Simulation summary

Crystal; Space group; Functional; Result
double perovskite InSr2SbO6; -; r2SCAN meta-GGA; unit cell volume (Z = 2) 267.8 Å³
Ag3Cs3P2; No. 166; DFT (PBE); "volume of the unit cell (hexagonal axes, Z = 3) 792.5 Å³; volume per atom 33.02 Å³"
HfZr2TiSi4; Pm; DFT (PBE); "unit cell volume 135.6 Å³; number of formula units Z 1"
GaSiS; R-3m; optPBE-vdW; "conventional cell volume (hexagonal axes) 402.4 Å³; number of atoms in the cell 18; volume per atom 22.35 Å³"
Ga2Li; No. 225; DFT (PBE); volume of the unit cell (Z = 4) 215.0 Å³
Cd2SnK2Te4; No. 12; r²SCAN+SOC; "cell volume V 635.7 Å³; number of formula units Z 2"
VRbI3; No. 194; DFT (PBE); unit cell volume (Z = 2) 392.1 Å³
NaLaScSbO6; P21; HSE06 hybrid DFT; "volume of the unit cell 252.2 Å³; number of formula units Z 2"
Mo3Nb2; No. 166; r2SCAN meta-GGA; "volume of the conventional unit cell (hexagonal axes) 247.5 Å³; number of formula units Z 3"
SiHTe; R-3; r2SCAN meta-GGA; unit-cell volume (hexagonal axes, 54 atoms) 1694 Å³
Ga5BN6; No. 189; rev-vdW-DF2; unit cell volume (Z = 1) 153.9 Å³
R8 Ge; No. 148; PET-MAD-S 1.6 (machine-learned potential); "unit-cell volume (hexagonal axes) 502.5 Å³; number of atoms in the cell 24"
Sn2InNi20B6; No. 225; r2SCAN meta-GGA; "unit cell volume (Z = 4) 1183 Å³; volume per atom 10.20 Å³"
HfSSe; No. 3; r²SCAN+D3(BJ); unit cell volume (3 atoms) 87.44 Å³
Ga3AlIn2N6; No. 8; DFT (PBE); "conventional cell volume 309.1 Å³; number of formula units Z 2"
Li4SrN2; I41/amd; r2SCAN meta-GGA; unit cell volume (Z = 4) 387.2 Å³
ordered In0.625Al0.375Te; No. 5; DFT (PBEsol); unit cell volume (32 atoms) 948.6 Å³
GaHg2AgTe4; No. 121; PBEsol+D3(BJ); "volume of the conventional unit cell 504.2 Å³; number of formula units Z 2; volume per atom 31.51 Å³"
chalcopyrite MgGeAs2; -; DFT (PBEsol); conventional cell volume (16 atoms) 393.7 Å³
Sn2ZnAs2; No. 166; r²SCAN+rVV10; "cell volume (hexagonal axes) 338.2 Å³; number of atoms in the cell 15"
Fe3Al; Fm-3m; DFT (PBEsol); "unit cell volume 181.3 Å³; number of atoms in the cell 16; volume per atom 11.33 Å³"
SnIn2Au6; No. 12; r2SCAN meta-GGA; "unit cell volume 358.8 Å³; number of formula units Z 2"
NaSrZnSiC6; P3m1; r2SCAN meta-GGA; "cell volume V 144.1 Å³; number of formula units Z 1"
In3Ga4BN8; P3m1; r2SCAN meta-GGA; unit cell volume (Z = 1) 197.1 Å³